PET-OMat-S (machine-learned potential) run on rhombohedral IrCo2Pt(10-10) slab (space group R-3m, No. 166), t_film = 7.6 Å finished: specific surface energy = 2.3 J/m^2
DFT (r2SCAN) run on tetragonal Ca5Pt2Ga (space group I4/mcm, No. 140) finished: ε″ (interband, 3 eV) = 5.9, ε″ (interband, 5 eV) = 4.2
DFT (r2SCAN) run on trigonal Ba3Lu2OsO9 (space group P-3m1, No. 164), Os-189 Moessbauer spectrometry finished: isomer shift δ at the Os site referred to the iridium-189 source = -0.92 mm/s
DFT (r2SCAN) run on tetragonal SrPt4B4 (space group I4/m, No. 87) finished: electronic density of states N(EF) with SO coupling = 0.22 per eV per atom
DFT (r2SCAN) run on In2S3 (space group I41/amd) finished: density = 4.50 g cm⁻³, decomposition energy (negative if stable) = -36 meV atom⁻¹, cohesive energy = 3.50 eV atom⁻¹ [lab value: density 4.63 g/cm³, cohesive energy 3.45 eV per atom (heats of formation)]
DFT (r2SCAN) run on monoclinic Ca3Au3Zn (space group C2/m, No. 12) finished: electronic density of states N(EF) with SO coupling = 0.47 per eV per atom
DFT (r2SCAN) run on tetragonal Mg3Si2 (space group P4/mbm, No. 127) finished: plasma frequency = 5.50 eV, rms Fermi velocity ⟨v_F²⟩^(1/2) = 9.78 ×10⁵ m/s, resistivity–mean free path product (ρλ) = 16.3 ×10⁻¹⁶ Ω m², lowest Drude plasma frequency = 4.37 eV, largest principal plasma frequency = 7.24 eV, ρ0λ along the best axis = 9.77 ×10⁻¹⁶ Ω m²
DFT (LDA) run on cubic MgTiCuZn (space group F-43m, No. 216), pressure: 20 GPa finished: mean density of states in a window of roughly ±0.2 eV centred on EF = 0.467 states/eV per atom, ⟨vF⟩ = 4.504 10⁵ m/s